DFT results

Formula	Symmetry	Functional	Result
Y4Au3In	P4/mmm, no. 123	r2SCAN	plasma frequency 3.98 eV; Fermi-surface rms average of v_F 5.24 ×10⁵ m/s; λ × ρ_0 17.4 ×10⁻¹⁶ Ω m²; lowest plasma frequency ω_p 3.76 eV; plasma frequency along the direction where it is highest 4.09 eV; ρ × λ (best axis) 16.8 ×10⁻¹⁶ Ω m²
Cr5Se8	C2/m, no. 12	r2SCAN	plasma frequency 1.15 eV; Fermi-surface rms average of v_F 2.51 ×10⁵ m/s; λ × ρ_0 98.4 ×10⁻¹⁶ Ω m²; lowest plasma frequency ω_p 0.73 eV; plasma frequency along the direction where it is highest 1.63 eV; ρ × λ (best axis) 48.5 ×10⁻¹⁶ Ω m²
Sr2CoCuP2	P-6m2	r2SCAN	plasma frequency 0.30 eV; Fermi-surface rms average of v_F 1.46 ×10⁵ m/s; λ × ρ_0 876 ×10⁻¹⁶ Ω m²; lowest plasma frequency ω_p 0.18 eV; plasma frequency along the direction where it is highest 0.34 eV; ρ × λ (best axis) 683 ×10⁻¹⁶ Ω m²
La6As2P3Se	C2/m, no. 12	r²SCAN+rVV10	plasma frequency 2.82 eV; Fermi-surface rms average of v_F 6.45 ×10⁵ m/s; λ × ρ_0 40.5 ×10⁻¹⁶ Ω m²; lowest plasma frequency ω_p 2.66 eV; plasma frequency along the direction where it is highest 2.93 eV; ρ × λ (best axis) 37.0 ×10⁻¹⁶ Ω m²
BaMg11Pd	C2/m, no. 12	r2SCAN	plasma frequency 4.15 eV; Fermi-surface rms average of v_F 5.52 ×10⁵ m/s; λ × ρ_0 17.4 ×10⁻¹⁶ Ω m²; lowest plasma frequency ω_p 3.88 eV; plasma frequency along the direction where it is highest 4.57 eV; ρ × λ (best axis) 15.4 ×10⁻¹⁶ Ω m²
MgCoAs	Pnma, no. 62	r2SCAN	plasma frequency 3.03 eV; Fermi-surface rms average of v_F 3.36 ×10⁵ m/s; λ × ρ_0 18.7 ×10⁻¹⁶ Ω m²; lowest plasma frequency ω_p 1.47 eV; plasma frequency along the direction where it is highest 4.41 eV; ρ × λ (best axis) 8.67 ×10⁻¹⁶ Ω m²
Ba2Pt6AlGe	C2/m, no. 12	r2SCAN	plasma frequency 2.77 eV; Fermi-surface rms average of v_F 4.27 ×10⁵ m/s; λ × ρ_0 31.6 ×10⁻¹⁶ Ω m²; lowest plasma frequency ω_p 1.94 eV; plasma frequency along the direction where it is highest 3.24 eV; ρ × λ (best axis) 25.0 ×10⁻¹⁶ Ω m²
TiWTc	Cmcm	r2SCAN	plasma frequency 5.60 eV; Fermi-surface rms average of v_F 6.59 ×10⁵ m/s; λ × ρ_0 10.9 ×10⁻¹⁶ Ω m²; lowest plasma frequency ω_p 4.12 eV; plasma frequency along the direction where it is highest 6.51 eV; ρ × λ (best axis) 8.06 ×10⁻¹⁶ Ω m²
ScTa6Sn6	P6/mmm, no. 191	r2SCAN	plasma frequency 2.32 eV; Fermi-surface rms average of v_F 5.04 ×10⁵ m/s; λ × ρ_0 48.7 ×10⁻¹⁶ Ω m²; lowest plasma frequency ω_p 2.31 eV; plasma frequency along the direction where it is highest 2.33 eV; ρ × λ (best axis) 44.7 ×10⁻¹⁶ Ω m²
WMnRuGa	F-43m, no. 216	r2SCAN	plasma frequency 2.42 eV; Fermi-surface rms average of v_F 4.77 ×10⁵ m/s; λ × ρ_0 41.9 ×10⁻¹⁶ Ω m²
CaZn6	Pnma, no. 62	r2SCAN	plasma frequency 3.59 eV; Fermi-surface rms average of v_F 6.07 ×10⁵ m/s; λ × ρ_0 25.0 ×10⁻¹⁶ Ω m²; lowest plasma frequency ω_p 2.83 eV; plasma frequency along the direction where it is highest 3.98 eV; ρ × λ (best axis) 20.8 ×10⁻¹⁶ Ω m²
ScIrGe	P4/nmm, no. 129	r2SCAN	plasma frequency 2.55 eV; Fermi-surface rms average of v_F 3.76 ×10⁵ m/s; λ × ρ_0 30.2 ×10⁻¹⁶ Ω m²; lowest plasma frequency ω_p 2.26 eV; plasma frequency along the direction where it is highest 3.04 eV; ρ × λ (best axis) 23.6 ×10⁻¹⁶ Ω m²
LaAu6Ga4	P-6m2, no. 187	r2SCAN	plasma frequency 4.84 eV; Fermi-surface rms average of v_F 6.75 ×10⁵ m/s; λ × ρ_0 15.9 ×10⁻¹⁶ Ω m²; lowest plasma frequency ω_p 4.54 eV; plasma frequency along the direction where it is highest 5.39 eV; ρ × λ (best axis) 12.3 ×10⁻¹⁶ Ω m²
ScTaB4	P6/mmm, no. 191	r2SCAN	plasma frequency 4.57 eV; Fermi-surface rms average of v_F 7.70 ×10⁵ m/s; λ × ρ_0 19.0 ×10⁻¹⁶ Ω m²; lowest plasma frequency ω_p 3.76 eV; plasma frequency along the direction where it is highest 4.92 eV; ρ × λ (best axis) 16.1 ×10⁻¹⁶ Ω m²
Mg5Cu	P4/mmm	r2SCAN	plasma frequency 7.18 eV; Fermi-surface rms average of v_F 10.6 ×10⁵ m/s; λ × ρ_0 10.6 ×10⁻¹⁶ Ω m²; lowest plasma frequency ω_p 6.88 eV; plasma frequency along the direction where it is highest 7.33 eV; ρ × λ (best axis) 9.98 ×10⁻¹⁶ Ω m²
Zn5Ga2	Ibam, no. 72	r2SCAN	plasma frequency 7.63 eV; Fermi-surface rms average of v_F 11.6 ×10⁵ m/s; λ × ρ_0 10.4 ×10⁻¹⁶ Ω m²; lowest plasma frequency ω_p 7.06 eV; plasma frequency along the direction where it is highest 8.33 eV; ρ × λ (best axis) 8.78 ×10⁻¹⁶ Ω m²
Y4GaSiN	Cmcm, no. 63	r2SCAN	plasma frequency 1.33 eV; Fermi-surface rms average of v_F 3.76 ×10⁵ m/s; λ × ρ_0 114 ×10⁻¹⁶ Ω m²; lowest plasma frequency ω_p 1.10 eV; plasma frequency along the direction where it is highest 1.70 eV; ρ × λ (best axis) 80.5 ×10⁻¹⁶ Ω m²
Sc4RhZn2In	R-3m	r2SCAN	plasma frequency 3.49 eV; Fermi-surface rms average of v_F 3.89 ×10⁵ m/s; λ × ρ_0 17.2 ×10⁻¹⁶ Ω m²; lowest plasma frequency ω_p 3.23 eV; plasma frequency along the direction where it is highest 3.61 eV; ρ × λ (best axis) 16.2 ×10⁻¹⁶ Ω m²
Sr3Ag2In9	Immm	r2SCAN	plasma frequency 3.19 eV; Fermi-surface rms average of v_F 6.68 ×10⁵ m/s; λ × ρ_0 34.5 ×10⁻¹⁶ Ω m²; lowest plasma frequency ω_p 2.46 eV; plasma frequency along the direction where it is highest 3.81 eV; ρ × λ (best axis) 25.5 ×10⁻¹⁶ Ω m²
ScAgSb2	P4/nmm, no. 129	r2SCAN	plasma frequency 4.53 eV; Fermi-surface rms average of v_F 7.75 ×10⁵ m/s; λ × ρ_0 21.6 ×10⁻¹⁶ Ω m²; lowest plasma frequency ω_p 2.42 eV; plasma frequency along the direction where it is highest 5.27 eV; ρ × λ (best axis) 16.7 ×10⁻¹⁶ Ω m²
Zr2CuSi4	Cmcm, no. 63	r2SCAN	plasma frequency 3.34 eV; Fermi-surface rms average of v_F 5.17 ×10⁵ m/s; λ × ρ_0 24.2 ×10⁻¹⁶ Ω m²; lowest plasma frequency ω_p 2.13 eV; plasma frequency along the direction where it is highest 3.97 eV; ρ × λ (best axis) 17.6 ×10⁻¹⁶ Ω m²
CaLaGaGe	Amm2	r2SCAN	plasma frequency 2.32 eV; Fermi-surface rms average of v_F 3.83 ×10⁵ m/s; λ × ρ_0 36.5 ×10⁻¹⁶ Ω m²; lowest plasma frequency ω_p 2.09 eV; plasma frequency along the direction where it is highest 2.43 eV; ρ × λ (best axis) 31.0 ×10⁻¹⁶ Ω m²
LaMn2Ni3	P6/mmm, no. 191	r2SCAN	plasma frequency 4.17 eV; Fermi-surface rms average of v_F 4.59 ×10⁵ m/s; λ × ρ_0 13.8 ×10⁻¹⁶ Ω m²; lowest plasma frequency ω_p 3.73 eV; plasma frequency along the direction where it is highest 4.94 eV; ρ × λ (best axis) 9.17 ×10⁻¹⁶ Ω m²
Sr2Cu2Ga	Immm, no. 71	r2SCAN	plasma frequency 3.98 eV; Fermi-surface rms average of v_F 5.10 ×10⁵ m/s; λ × ρ_0 17.4 ×10⁻¹⁶ Ω m²; lowest plasma frequency ω_p 2.15 eV; plasma frequency along the direction where it is highest 5.17 eV; ρ × λ (best axis) 11.0 ×10⁻¹⁶ Ω m²
YSc2Ag6	C2/m, no. 12	r2SCAN	plasma frequency 3.10 eV; Fermi-surface rms average of v_F 4.01 ×10⁵ m/s; λ × ρ_0 22.9 ×10⁻¹⁶ Ω m²; lowest plasma frequency ω_p 3.06 eV; plasma frequency along the direction where it is highest 3.14 eV; ρ × λ (best axis) 22.4 ×10⁻¹⁶ Ω m²
SrAg2ZnIn	Imm2, no. 44	r2SCAN	plasma frequency 5.61 eV; Fermi-surface rms average of v_F 8.34 ×10⁵ m/s; λ × ρ_0 13.7 ×10⁻¹⁶ Ω m²; lowest plasma frequency ω_p 4.65 eV; plasma frequency along the direction where it is highest 6.26 eV; ρ × λ (best axis) 11.0 ×10⁻¹⁶ Ω m²
ordered Ta0.5Nb0.5Fe	P4/mmm, no. 123	r2SCAN	plasma frequency 5.22 eV; Fermi-surface rms average of v_F 4.72 ×10⁵ m/s; λ × ρ_0 9.04 ×10⁻¹⁶ Ω m²; lowest plasma frequency ω_p 5.16 eV; plasma frequency along the direction where it is highest 5.34 eV; ρ × λ (best axis) 8.94 ×10⁻¹⁶ Ω m²
Ti2Ir2PdCuAl2	P-4m2	r2SCAN	plasma frequency 3.67 eV; Fermi-surface rms average of v_F 3.39 ×10⁵ m/s; λ × ρ_0 12.8 ×10⁻¹⁶ Ω m²; lowest plasma frequency ω_p 3.53 eV; plasma frequency along the direction where it is highest 3.74 eV; ρ × λ (best axis) 12.2 ×10⁻¹⁶ Ω m²
Y10Ga3Bi3	P-62m, no. 189	r2SCAN	plasma frequency 1.47 eV; Fermi-surface rms average of v_F 2.25 ×10⁵ m/s; λ × ρ_0 55.4 ×10⁻¹⁶ Ω m²; lowest plasma frequency ω_p 1.24 eV; plasma frequency along the direction where it is highest 1.58 eV; ρ × λ (best axis) 52.4 ×10⁻¹⁶ Ω m²
SrLaMg2Ni	P4/mmm, no. 123	r2SCAN	plasma frequency 3.30 eV; Fermi-surface rms average of v_F 4.89 ×10⁵ m/s; λ × ρ_0 23.4 ×10⁻¹⁶ Ω m²; lowest plasma frequency ω_p 2.87 eV; plasma frequency along the direction where it is highest 4.03 eV; ρ × λ (best axis) 16.0 ×10⁻¹⁶ Ω m²
Na2RhO3	C2/m, no. 12	r2SCAN	plasma frequency 0.50 eV; Fermi-surface rms average of v_F 1.23 ×10⁵ m/s; λ × ρ_0 284 ×10⁻¹⁶ Ω m²; lowest plasma frequency ω_p 0.18 eV; plasma frequency along the direction where it is highest 0.60 eV; ρ × λ (best axis) 203 ×10⁻¹⁶ Ω m²
Hf3RhIrCuAl3	P-6	r2SCAN	plasma frequency 3.44 eV; Fermi-surface rms average of v_F 5.67 ×10⁵ m/s; λ × ρ_0 25.5 ×10⁻¹⁶ Ω m²; lowest plasma frequency ω_p 1.38 eV; plasma frequency along the direction where it is highest 5.63 eV; ρ × λ (best axis) 10.1 ×10⁻¹⁶ Ω m²